Calculated properties

[HSE06] LuHoGe₂O₇ in P4₁2₁2, random mixed crystal (remark: 4f levels left out): calculated band gap = 5.71 eV
[SevenNet-0 (machine-learned potential)] AgMg₂GaS₄ in I-42m: V/N = 22.7 A^3/atom
[r2SCAN+rVV10] La₄CTe₂S in P2/m: V/N = 28.2 A^3/atom
[r2SCAN+rVV10 with HSE06 band edges] ZnSnAs₂(110) grown on AlInP₂(112) [zincblende (110)], fit 3 (remark: not checked against measurements): valence band offset (ZnSnAs₂ relative to AlInP₂) = 0.78 eV, conduction band offset (ZnSnAs₂ relative to AlInP₂) = -0.76 eV